Computed values

DD-r²SCANH with spin-orbit coupling run on Mg2CdAs2 in Fdd2, orthorhombic finished: computed bandgap energy = 1.48 eV
DFT (r2SCAN) run on Ba4PdTaO8 in Cmmm, orthorhombic finished: computed bandgap energy = 0.94 eV
hybrid DFT (HSE06) run on ordered Cd0.5Zn0.5Se0.25Te0.75 in R3m, rhombohedral finished: computed bandgap energy = 1.06 eV
HISS run on Sr3Al2Ge2 in Immm, orthorhombic, (010) facet, 4.8-Å-thick slab finished: computed bandgap energy = 0.00 eV
DFT (r2SCAN) run on VMnB4 in P6/mmm, hexagonal finished: computed bandgap energy = 0.00 eV
DFT (r2SCAN) run on MgMn4Ge3 in Amm2, orthorhombic finished: computed bandgap energy = 0.00 eV
PBE0-1/3 run on ordered Mg0.25Cd0.75Se0.25Te0.75 in Pmm2, orthorhombic, under uniaxial strain of -2% in the [010] direction finished: computed bandgap energy = 2.84 eV
HSEsol run on NaSb in P2_1/c, monoclinic finished: computed bandgap energy = 0.91 eV [observed: band gap 0.82 eV]
r²SCAN+D4 run on ordered Ga0.8Al0.2As0.6Sb0.4 in R3m, rhombohedral, (10-10) in-plane biaxial strain of -2.4% finished: computed bandgap energy = 0.00 eV
PBEsol+D3 run on K2NiF4-type dicalcium silicate in I4/mmm, tetragonal finished: computed bandgap energy = 4.32 eV
hybrid DFT (HSE06) run on BaMg2As2 in I4/mmm, tetragonal finished: computed bandgap energy = 1.13 eV
hybrid DFT (HSE06) run on MgPd2As, (001) film, about 8 Å thick (on the ordered crystal's own axes), with Cd for the outermost Mg finished: computed bandgap energy = 0.00 eV